r2SCAN predicts that a crystalline MoTiN2 gate on a-HfO2, with 4.5 interfacial O atoms per nm² (remark: a learned potential made the glass; this method failed its lab check) has a Φ_m,eff of 5.324 eV.
r2SCAN gives a GaRe gate on a-ZrO2 (remark: a learned potential made the glass; this method failed a lab check: effective work function on HfO₂) a Φ_m,eff of 3.935 eV.
r2SCAN predicts that a W3Nb gate on a-HfO2 (remark: a learned potential made the glass; this method failed a lab check: effective work function on HfO₂) has a Φ_m,eff of 3.78 eV.
r2SCAN gives a Nb3Ni gate on a-ZrO2 (remark: a learned potential made the glass; this method failed a lab check: effective work function on HfO₂) a Φ_m,eff of 4.04 eV.
r2SCAN gives a Ba3Al gate on a-HfSiO4 (remark: a learned potential made the glass; this method failed a lab check: effective work function on HfO₂) a Φ_m,eff of 3.67 eV.
r2SCAN gives a crystalline Zr3Ti gate on a-HfO2, with 2 interfacial O atoms per nm² (remark: a learned potential made the glass; this method failed its lab check) a Φ_m,eff of 3.510 eV.
r2SCAN gives a crystalline WAlC2 gate on a-HfO2, with 2 interfacial O atoms per nm² (remark: a learned potential made the glass; this method failed its lab check) a Φ_m,eff of 3.940 eV.
r2SCAN gives an Au3Fe gate on a-SiO2 (remark: a learned potential made the glass) a Φ_m,eff of 4.88 eV, a Φ_m of the separated electrode of 5.12 eV and a work per unit area to separate the interface without relaxation of 0.078 J m-2.